{"compound": "TlSiP", "space_group": "R3m, #160", "method": "BLYP", "conventional cell volume (hexagonal axes) [Å³]": 489.8, "number of atoms in the cell": 18}
{"compound": "PbCd₂ZnSe₄", "space_group": "Pm, #6", "method": "BEEF-vdW", "cell volume V (8 atoms) [Å³]": 245.4}
{"compound": "MoAu", "space_group": "Pm-3m", "method": "DFT (LDA)", "volume of the unit cell (Z = 1) [Å³]": 31.89}
{"compound": "Ti₃SiCN₃", "space_group": "P4mm, #99", "method": "GFN1-xTB (tight binding)", "unit cell volume [Å³]": 68.52, "number of atoms in the cell": 8}
{"compound": "In₂B₃P₄As", "space_group": "R3m, #160", "method": "DFT-HSE06", "unit-cell volume (hexagonal axes, 30 atoms) [Å³]": 511.2}
{"compound": "ZnTl2SiP4", "space_group": "I-42m", "method": "r2SCAN+SOC", "conventional cell volume [Å³]": 363.6, "number of atoms in the cell": 16, "volume per atom [Å³]": 22.73}
{"compound": "Hf₂RuN₃", "space_group": "Immm, #71", "method": "DFT-PBEsol", "volume of the conventional unit cell [Å³]": 130.6, "number of atoms in the cell": 12}
{"compound": "MnPd₄Au", "space_group": "P-1, #2", "method": "DFT-r2SCAN", "cell volume (6 atoms) [Å³]": 91.91}
{"compound": "TaPdGe", "space_group": "Pnma, #62", "method": "DFT-r2SCAN", "volume of the unit cell (12 atoms) [Å³]": 189.1}
{"compound": "Y₂Cu₂In", "space_group": "P4/mbm, #127", "method": "DFT-r2SCAN", "volume of the unit cell [Å³]": 211.1, "number of atoms in the cell": 10, "volume per atom [Å³]": 21.11}
{"compound": "BaPbCl₂F₂", "space_group": "P4mm, #99", "method": "r2SCAN+rVV10", "volume of the unit cell [Å³]": 128.6, "number of atoms in the cell": 6}
{"compound": "CaNi4B", "space_group": "P6/mmm", "method": "DFT-PBEsol", "conventional cell volume [Å³]": 288.7, "number of atoms in the cell": 24, "volume per atom [Å³]": 12.03}
{"compound": "InAs", "space_group": "P4/nmm, #129", "method": "optB88-vdW", "unit cell volume [Å³]": 101.9, "number of formula units Z": 2}
{"compound": "CaMg5AlGa", "space_group": "C2/c", "method": "DFT (LDA)", "volume of the conventional unit cell [Å³]": 728.0, "number of formula units Z": 4}
{"compound": "In3Na5O4", "space_group": "I4/mmm", "method": "MACE-MPA-0 (machine-learned potential)", "cell volume V (24 atoms) [Å³]": 416.8}
{"compound": "Nb₅Mo", "space_group": "P-3m1, #164", "method": "MS0", "cell volume V (6 atoms) [Å³]": 104.0}
{"compound": "AuAg₅", "space_group": "P-62m, #189", "method": "DFT-r2SCAN", "conventional cell volume (Z = 1) [Å³]": 104.1}
{"compound": "TiWO₅", "space_group": "Amm2, #38", "method": "DFT-PBE", "unit cell volume (Z = 2) [Å³]": 185.3}
{"compound": "ZrOs2Sn", "space_group": "Fm-3m", "method": "DFT (LDA)", "unit cell volume [Å³]": 264.6, "number of formula units Z": 4}
{"compound": "Fe₄RuRh₁₅", "space_group": "P4/mmm, #123", "method": "DFT-r2SCAN", "unit cell volume [Å³]": 270.2, "number of formula units Z": 1}
{"compound": "LaSi", "space_group": "Cmcm, #63", "method": "DFT-r2SCAN", "unit cell volume [Å³]": 412.8, "number of formula units Z": 8}
{"compound": "W₂MnRu", "space_group": "Fm-3m, #225", "method": "revTPSS", "volume of the unit cell (16 atoms) [Å³]": 223.8, "volume per atom [Å³]": 13.99}
{"compound": "LaSbO₄", "space_group": "I4₁/a, #88", "method": "DFT-r2SCAN", "unit-cell volume [Å³]": 344.1, "number of atoms in the cell": 24, "volume per atom [Å³]": 14.34}
{"compound": "MgAg₃In₃", "space_group": "R-3, #148", "method": "DFT-r2SCAN", "volume of the conventional unit cell (hexagonal axes) [Å³]": 932.4, "number of atoms in the cell": 42}
{"compound": "HfTiNbPb", "space_group": "P4mm, #99", "method": "N12", "conventional cell volume [Å³]": 78.73, "number of formula units Z": 1, "volume per atom [Å³]": 19.68}
{"compound": "Rb₂PbBr₆", "space_group": "I4/m, #87", "method": "r2SCAN+rVV10", "volume of the conventional unit cell [Å³]": 610.6, "number of formula units Z": 2}
{"compound": "In₂SbTe", "space_group": "R-3m, #166", "method": "DFT-r2SCAN", "unit cell volume (hexagonal axes) [Å³]": 348.5, "number of atoms in the cell": 12}
{"compound": "GaP", "space_group": "I-4m2, #119", "method": "PET-MAD-S 1.6 (machine-learned potential)", "unit cell volume [Å³]": 66.11, "number of formula units Z": 2}
{"compound": "Ni₂Cu₃Al₂In₃", "space_group": "Cm, #8", "method": "DFT-PBEsol", "volume of the conventional unit cell [Å³]": 301.7, "number of atoms in the cell": 20}
{"compound": "HfZrO₄", "space_group": "P-4m2, #115", "method": "DFT-PBEsol", "volume of the conventional unit cell (6 atoms) [Å³]": 65.64}
{"compound": "inverse perovskite Ti₃AlN", "method": "MACE-MPA-0 (machine-learned potential)", "unit-cell volume [Å³]": 70.33, "number of atoms in the cell": 5, "volume per atom [Å³]": 14.06}
{"compound": "RuSiSe", "space_group": "P21/c", "method": "DFT-r2SCAN", "unit cell volume [Å³]": 197.4, "number of formula units Z": 4}